Computed values

SCAN+rVV10 gives Si2S3 (space group R-3m) a conventional cell volume (hexagonal axes, Z = 3) of 262.0 Å³ and a volume per atom of 17.47 Å³. r2SCAN+rVV10 predicts that Sc2As (space group P4/nmm) has a volume of the conventional unit cell of 118.4 Å³ and a number of atoms in the cell of 6.